Cu on Bi's site in BiCuS2 in Pnma was studied in r2SCAN+rVV10 with HSE06 band edges (remark: further charges may be stable), where its E(0/-) - E_VBM equals 0.01 eV, its E_CBM - E(0/-) equals 1.29 eV, its E(-/2-) - E_VBM equals 0.19 eV and its E_CBM - E(-/2-) equals 1.11 eV.
molybdenum trioxide in P2_12_12_1 was studied in r2SCAN, where its formation energy from the elements equals -2.06 eV/atom. Experiment gives MoO3 (Pnma) a formation enthalpy of -1.953 eV/atom.
Ga8Zn3La3 in C2/m was studied in r2SCAN, where its La 5d PDOS at E_F (states/eV/La atom) equals 0.61, its La 4f PDOS at E_F (states/eV/La atom) equals 0.085, its Zn 3d PDOS at E_F (states/eV/Zn atom) equals 0.012, its Ga 4s PDOS at E_F (states/eV/Ga atom) equals 0.053 and its Ga 4p PDOS at E_F (states/eV/Ga atom) equals 0.23.
Within r2SCAN shifted to the HSE06 gap, Cu2CaO3 in Cmmm is found to have a n (E ∥ a, λ = 589 nm) of 3.21, an index of refraction along b at a wavelength of 589 nm of 2.52 and an index of refraction along c at a wavelength of 589 nm of 1.90.